Simulation summary

wilhelmkleinite (ZnFe$_{2}$(AsO$_{4}$)$_{2}$(OH)$_{2}$) | r2SCAN+U | volume of the conventional unit cell (Z = 2): 376.0 Å³ | volume per atom: 11.06 Å³
Hg4Si3GeSe4 (Cm) | PBEsol | volume of the conventional unit cell: 543.1 Å³ | number of formula units Z: 2 | volume per atom: 22.63 Å³
KLi2P (R3m) | PBEsol | volume of the conventional unit cell (hexagonal axes): 278.0 Å³ | number of atoms in the cell: 12 | volume per atom: 23.17 Å³
CdZnSSe (P3m1) | PBEsol | volume of the conventional unit cell (4 atoms): 93.71 Å³ | volume per atom: 23.43 Å³
YZr$_{2}$N$_{3}$ (P-3m1, no. 164) | r2SCAN | volume of the conventional unit cell: 76.62 Å³ | number of atoms in the cell: 6 | volume per atom: 12.77 Å³
CsHo(SeO$_{4}$)$_{2}$ (P-3, no. 147) | r2SCAN | volume of the conventional unit cell: 228.7 Å³ | number of formula units Z: 1
MoS2Cl3 (Immm) | PBE | volume of the conventional unit cell: 612.0 Å³ | number of formula units Z: 4 | volume per atom: 25.50 Å³
InV$_{3}$O$_{9}$ (P-6c2, no. 188) | r2SCAN | volume of the conventional unit cell: 493.0 Å³ | number of formula units Z: 2
In2Ga4Te3S3 (Cm) | SCAN+rVV10 | volume of the conventional unit cell: 643.1 Å³ | number of formula units Z: 2
cubic perovskite lead hafnate | CHGNet 0.3.0 (machine-learned potential) | volume of the conventional unit cell: 71.68 Å³ | number of atoms in the cell: 5 | volume per atom: 14.34 Å³
ScYAl$_{2}$N$_{4}$ (P2/m, no. 10) | SevenNet-0+D3(BJ) (machine-learned potential) | volume of the conventional unit cell (Z = 1): 85.33 Å³
In2AlGaTe4 (P1) | PET-OMAD-S (machine-learned potential) | volume of the conventional unit cell: 236.4 Å³ | number of formula units Z: 1
Zn$_{4}$SeTe$_{3}$ (Cm, no. 8) | Stillinger-Weber (force field) | volume of the conventional unit cell: 430.3 Å³ | number of formula units Z: 2
La$_{4}$Cu$_{4}$AsP$_{3}$ (Imm2, no. 44) | PET-OMat-S (machine-learned potential) | volume of the conventional unit cell: 490.8 Å³ | number of formula units Z: 2 | volume per atom: 20.45 Å³
TiW$_{3}$ (Ama2, no. 40) | PBE | volume of the conventional unit cell: 260.9 Å³ | number of formula units Z: 4
FeZn$_{7}$ (Fm-3m, no. 225) | r2SCAN | volume of the conventional unit cell: 433.9 Å³ | number of atoms in the cell: 32 | volume per atom: 13.56 Å³